Calculated properties

Compound & Symmetry & Method & Remark & Result \\
\hline
Zr$_6$RuTe$_2$ & P-62m, hexagonal & PET-OMat-S (machine-learned potential) & - & unit cell volume (9 atoms) 196.4 Å³ \\
copper(II) metasilicate (CuSiO$_3$) & Pmma, orthorhombic & r2SCAN+D3(BJ) & not the ground state & unit cell volume (Z = 2) 112.4 Å³; volume per atom 11.24 Å³ \\
hafnium zirconate (HfZrO$_4$) & P2$_1$/c, monoclinic & PBEsol & - & unit cell volume (12 atoms) 151.1 Å³ \\
TaSi$_3$C$_4$ & P3m1, trigonal & PET-MAD-S 1.6 (machine-learned potential) & - & unit cell volume (Z = 1) 90.32 Å³ \\
RePt$_3$ & I4/mmm, tetragonal & HISS & - & unit cell volume 116.8 Å³; number of formula units Z 2 \\
Sc$_2$NbB$_6$ & P6/mmm, hexagonal & LDA & - & unit cell volume 82.67 Å³; number of atoms in the cell 9 \\
copper(II) hexafluorotitanate (CuTiF$_6$) & I4/mmm, tetragonal & r2SCAN+U & - & unit cell volume (16 atoms) 232.8 Å³; volume per atom 14.55 Å³ \\
Ge7C & Amm2 & r2SCAN+D3(BJ) & - & unit cell volume (16 atoms) 317.4 Å³ \\